DFT results

r2SCAN with HSE06 band edges predicts that the point defect V(Ge) in Be₂Ge₂As₃P (C2) (remark: further charges may be stable) has a ZPL position for electron capture by a center of charge +1 of 1.16 eV, a Franck–Condon shift for electron capture at charge +1 of 0.37 eV, a ⟨ħω⟩ (e⁻ capture, initial q = +1) of 27 meV, a lower bound on the Huang–Rhys factor S for electron capture in charge state +1 of 13.9, a classical activation energy for non-radiative electron capture by a centre of charge +1 of 0.42 eV and a peak emission energy Eem for electron capture at charge +1 (if radiative) of 0.79 eV.
r2SCAN+rVV10 with HSE06 band edges predicts that the point defect S(Mo) in 2H-molybdenum sulfoselenide (remark: further charges may be stable) has a zero-phonon line (ZPL) for hole capture at q = -1 of 0.75 eV, a lattice reorganization energy λ (h⁺ capture, initial q = -1) of 0.04 eV, a luminescence band maximum for radiative capture of a hole by the defect with charge -1 of 0.71 eV and a FWHM at 300 K of the luminescence from hole capture by a centre of charge -1 of 0.11 eV.
r2SCAN with HSE06 band edges predicts that the point defect Fe(Hf) in β-hafnium molybdate (C2/c) has a ZPL position for electron capture by a center of charge 0 of 3.22 eV, a Franck–Condon shift for electron capture at charge 0 of 0.92 eV, a ⟨ħω⟩ (e⁻ capture, initial q = 0) of 70 meV, a lower bound on the Huang–Rhys factor S for electron capture in charge state 0 of 13.2 and a peak emission energy Eem for electron capture at charge 0 (if radiative) of 2.30 eV.
r2SCAN with HSE06 band edges gives the point defect Cr(Ga) in GaAlO₃ (R32) (remark: further charges may be stable) a ZPL position for electron capture by a center of charge +1 of 4.17 eV, a Franck–Condon shift for electron capture at charge +1 of 1.08 eV, a ⟨ħω⟩ (e⁻ capture, initial q = +1) of 85 meV, a lower bound on the Huang–Rhys factor S for electron capture in charge state +1 of 12.8, a classical activation energy for non-radiative electron capture by a centre of charge +1 of 2.20 eV and a peak emission energy Eem for electron capture at charge +1 (if radiative) of 3.09 eV.
r2SCAN with HSE06 band edges predicts that interstitial H in Mg2VN3 (Cmc21) has a zero-phonon line (ZPL) for hole capture at q = 0 of 2.44 eV, a lattice reorganization energy λ (h⁺ capture, initial q = 0) of 0.46 eV, an average vibrational quantum for hole capture by a center of charge 0 of 94 meV, a S (Huang–Rhys, lower bound) for h⁺ capture at q = 0 of 4.9, a classical hole capture barrier from the configuration coordinate diagram (initial charge 0) of 2.13 eV and a luminescence band maximum for radiative capture of a hole by the defect with charge 0 of 1.98 eV.
DD-RSH-CAM gives the point defect Ti(Y) in YAG (yttrium aluminum garnet) (Ia-3d) a ZPL position for electron capture by a center of charge +1 of 4.98 eV, a Franck–Condon shift for electron capture at charge +1 of 1.24 eV, a ⟨ħω⟩ (e⁻ capture, initial q = +1) of 78 meV, a lower bound on the Huang–Rhys factor S for electron capture in charge state +1 of 16.0, a classical activation energy for non-radiative electron capture by a centre of charge +1 of 2.80 eV and a peak emission energy Eem for electron capture at charge +1 (if radiative) of 3.73 eV.
r2SCAN with HSE06 band edges predicts that the point defect N(O) in gallium orthovanadate (GaVO₄) (C2/m) (Wyck. 4i, x/a = 0.14, y/b = 0, z/c = 1.0) has a ZPL position for electron capture by a center of charge 0 of 2.10 eV, a Franck–Condon shift for electron capture at charge 0 of 1.04 eV, a ⟨ħω⟩ (e⁻ capture, initial q = 0) of 78 meV, a lower bound on the Huang–Rhys factor S for electron capture in charge state 0 of 13.4, a classical activation energy for non-radiative electron capture by a centre of charge 0 of 0.27 eV and a peak emission energy Eem for electron capture at charge 0 (if radiative) of 1.06 eV.
r2SCAN+rVV10 with HSE06 band edges gives the point defect Sbᵢ in ordered Ga₀.₅Al₀.₅Sb (P-4m2) (remark: further charges may be stable) a zero-phonon line (ZPL) for hole capture at q = -1 of 0.58 eV, a lattice reorganization energy λ (h⁺ capture, initial q = -1) of 0.11 eV, an average vibrational quantum for hole capture by a center of charge -1 of 24 meV, a classical hole capture barrier from the configuration coordinate diagram (initial charge -1) of 0.52 eV, a luminescence band maximum for radiative capture of a hole by the defect with charge -1 of 0.47 eV and a FWHM at 300 K of the luminescence from hole capture by a centre of charge -1 of 0.18 eV.
DFT-HSE06 gives the point defect B(Si) in 8H-carborundum (P6₃mc) (Wyck. 2b, frac. coords. 1/3 2/3 0.75) (remark: further charges may be stable) a ZPL position for electron capture by a center of charge 0 of 2.18 eV, a Franck–Condon shift for electron capture at charge 0 of 1.19 eV, a ⟨ħω⟩ (e⁻ capture, initial q = 0) of 61 meV, a lower bound on the Huang–Rhys factor S for electron capture in charge state 0 of 19.3, a classical activation energy for non-radiative electron capture by a centre of charge 0 of 0.21 eV and a peak emission energy Eem for electron capture at charge 0 (if radiative) of 0.99 eV.
r2SCAN+rVV10 with HSE06 band edges predicts that the point defect Te(Zn) in ordered ZnTe₀.₂₅Se₀.₇₅ (P-43m) has a ZPL position for electron capture by a center of charge +1 of 1.39 eV, a Franck–Condon shift for electron capture at charge +1 of 0.45 eV, a ⟨ħω⟩ (e⁻ capture, initial q = +1) of 19 meV, a lower bound on the Huang–Rhys factor S for electron capture in charge state +1 of 24.1, a classical activation energy for non-radiative electron capture by a centre of charge +1 of 0.50 eV and a peak emission energy Eem for electron capture at charge +1 (if radiative) of 0.95 eV.
DFT-HSE06 predicts that the point defect Hᵢ in ecandrewsite (zinc metatitanate) has a zero-phonon line (ZPL) for hole capture at q = 0 of 3.99 eV, a lattice reorganization energy λ (h⁺ capture, initial q = 0) of 1.06 eV, an average vibrational quantum for hole capture by a center of charge 0 of 73 meV, a S (Huang–Rhys, lower bound) for h⁺ capture at q = 0 of 14.6, a classical hole capture barrier from the configuration coordinate diagram (initial charge 0) of 2.01 eV and a luminescence band maximum for radiative capture of a hole by the defect with charge 0 of 2.93 eV.
r2SCAN+rVV10 with HSE06 band edges predicts that the point defect V(Sr) in Ra₂SrSe₃ (P-3m1) has a ZPL position for electron capture by a center of charge -1 of 1.86 eV, a Franck–Condon shift for electron capture at charge -1 of 0.47 eV, a ⟨ħω⟩ (e⁻ capture, initial q = -1) of 15 meV, a lower bound on the Huang–Rhys factor S for electron capture in charge state -1 of 31.4, a classical activation energy for non-radiative electron capture by a centre of charge -1 of 1.03 eV and a peak emission energy Eem for electron capture at charge -1 (if radiative) of 1.39 eV.
r2SCAN with HSE06 band edges gives the point defect W(Sb) in K₃Cd₂SbO₆ (C2/m) (remark: further charges may be stable) a zero-phonon line (ZPL) for hole capture at q = 0 of 2.90 eV, a lattice reorganization energy λ (h⁺ capture, initial q = 0) of 0.78 eV, an average vibrational quantum for hole capture by a center of charge 0 of 68 meV, a S (Huang–Rhys, lower bound) for h⁺ capture at q = 0 of 11.5, a classical hole capture barrier from the configuration coordinate diagram (initial charge 0) of 1.45 eV and a luminescence band maximum for radiative capture of a hole by the defect with charge 0 of 2.12 eV.
r2SCAN with HSE06 band edges gives O vacancy in Bi7Ta3O18 (C2/m) (site 8j at 0.19 0.2 0.92) (remark: further charges may be stable; The perfect crystal gains by a distortion that a defect or a carrier set off in another calculation, so it is probably unstable at 0 K, and these numbers are for the undistorted form) a zero-phonon line (ZPL) for hole capture at q = 0 of 2.26 eV, a lattice reorganization energy λ (h⁺ capture, initial q = 0) of 0.99 eV, an average vibrational quantum for hole capture by a center of charge 0 of 37 meV, a classical hole capture barrier from the configuration coordinate diagram (initial charge 0) of 0.41 eV, a luminescence band maximum for radiative capture of a hole by the defect with charge 0 of 1.27 eV and a FWHM at 300 K of the luminescence from hole capture by a centre of charge 0 of 0.57 eV.
r2SCAN with HSE06 band edges gives Cr on Bi's site in Sr2Bi2O7 (Imma) (site 4b at 0 0 0.5) (remark: further charges may be stable) a zero-phonon line (ZPL) for hole capture at q = 0 of 1.32 eV, a lattice reorganization energy λ (h⁺ capture, initial q = 0) of 0.58 eV, an average vibrational quantum for hole capture by a center of charge 0 of 60 meV, a classical hole capture barrier from the configuration coordinate diagram (initial charge 0) of 0.23 eV, a luminescence band maximum for radiative capture of a hole by the defect with charge 0 of 0.74 eV and a FWHM at 300 K of the luminescence from hole capture by a centre of charge 0 of 0.48 eV.
r2SCAN+rVV10 with HSE06 band edges gives the point defect Mn(Al) in aluminium selenide (Al₂Se₃) (Cc) (4a site at (0.03, 0.25, 0.5)) a ZPL position for electron capture by a center of charge 0 of 2.13 eV, a Franck–Condon shift for electron capture at charge 0 of 0.24 eV, a ⟨ħω⟩ (e⁻ capture, initial q = 0) of 39 meV and a peak emission energy Eem for electron capture at charge 0 (if radiative) of 1.89 eV.